V3NiAl2B (space group Fd-3m) | DFT-PBE | conventional cell volume (Z = 16): 1394 Å³ | volume per atom: 12.45 Å³
marcasite-type RuP2 (space group Pnnm) | PET-MAD-S 1.6 (machine-learned potential) | conventional cell volume (6 atoms): 87.84 Å³
HfZrGe2O8 (space group P422) | DFT-PBE | conventional cell volume: 125.9 Å³ | number of atoms in the cell: 12
POF (space group P21, #4) | PET-MAD-S 1.6+D3(BJ) (machine-learned potential) | conventional cell volume: 90.83 Å³ | number of formula units Z: 2 | volume per atom: 15.14 Å³
ZnWN2 (space group P63/mmc, #194) | DFT-PBEsol | conventional cell volume: 77.89 Å³ | number of atoms in the cell: 8
InAlTeO6 (space group P42nm) | DFT-r2SCAN | conventional cell volume: 197.1 Å³ | number of formula units Z: 2
CoNi7Si2Ge2 (space group Pm, #6) | DFT-PBEsol | conventional cell volume: 132.1 Å³ | number of atoms in the cell: 12
TiWGe (space group I4mm, #107) | DFT-HSE06 | conventional cell volume: 91.99 Å³ | number of formula units Z: 2
SrMgSi (space group Pnma, #62) | DFT-r2SCAN | conventional cell volume (Z = 4): 304.1 Å³ | volume per atom: 25.34 Å³
pyrite-type ZnSe2 | MACE-MPA-0 (machine-learned potential) | conventional cell volume (12 atoms): 263.2 Å³
PtCu4Ni2 (space group P-1, #2) | DFT-r2SCAN | conventional cell volume: 82.27 Å³ | number of atoms in the cell: 7
LaSm3Cr4O12 (space group Pm, #6) | PBE+U | conventional cell volume: 238.2 Å³ | number of formula units Z: 1
LaNi2Si2 (space group I4/mmm) | DFT-PBEsol | conventional cell volume: 158.7 Å³ | number of formula units Z: 2
TaBe2 (space group Fd-3m, #227) | DFT-PBEsol | conventional cell volume: 271.2 Å³ | number of atoms in the cell: 24 | volume per atom: 11.30 Å³
Si2CSn (space group Fmm2, #42) | DFT-PBEsol | conventional cell volume: 296.5 Å³ | number of formula units Z: 4
rocksalt SrS | vdW-DF-cx | conventional cell volume: 217.2 Å³ | number of formula units Z: 4
Tc4Os3Al (space group P4/mmm, #123) | DFT-r2SCAN | conventional cell volume: 113.1 Å³ | number of atoms in the cell: 8
V2RuAg (space group P4/nmm, #129) | DFT-r2SCAN | conventional cell volume: 685.0 Å³ | number of atoms in the cell: 48 | volume per atom: 14.27 Å³
MnNiTi2O6 (space group R3, #146) | DFT-PBE (remark: not the ground state) | conventional cell volume (hexagonal axes, 30 atoms): 318.2 Å³ | volume per atom: 10.61 Å³
AgIn2AsS2 (space group I-4m2, #119) | DFT-r2SCAN | conventional cell volume: 310.9 Å³ | number of formula units Z: 2
ZrNiAgSi2 (space group I-4m2, #119) | AM05 | conventional cell volume (10 atoms): 149.7 Å³
Al4GaAs5 (space group Cm) | DFT-PBEsol | conventional cell volume: 457.5 Å³ | number of formula units Z: 2 | volume per atom: 22.88 Å³
RbCaCO3F (space group P-6m2, #187) | DFT-PBEsol | conventional cell volume (Z = 1): 103.5 Å³
TiTaVSi6 (space group P2) | DFT-r2SCAN | conventional cell volume: 123.0 Å³ | number of atoms in the cell: 9
CaIr2In7 (space group I4/mmm, #139) | MACE-MPA-0 (machine-learned potential) | conventional cell volume: 472.1 Å³ | number of atoms in the cell: 20
SrPd3O6 (space group Cmmm, #65) | DFT-r2SCAN | conventional cell volume (Z = 2): 242.4 Å³
cubic BAs (space group F-43m) | B3LYP | conventional cell volume (Z = 4): 112.2 Å³
BeCdHg3S5 (space group P1) | SevenNet-0 (machine-learned potential) | conventional cell volume: 236.9 Å³ | number of atoms in the cell: 10
ordered Sc0.75In0.25N (space group Cmmm, #65) | DFT-r2SCAN | conventional cell volume (16 atoms): 188.5 Å³
BeHg3S2Se2 (space group Fmm2) | PET-MAD-S 1.6 (machine-learned potential) | conventional cell volume: 773.5 Å³ | number of atoms in the cell: 32
ZrC (space group R3m) | optB88-vdW | conventional cell volume (hexagonal axes): 162.5 Å³ | number of formula units Z: 6
CuAu-ordered GaAlN2 (space group P-4m2) | MACE-MPA-0+D3(BJ) (machine-learned potential) | conventional cell volume: 43.65 Å³ | number of formula units Z: 1 | volume per atom: 10.91 Å³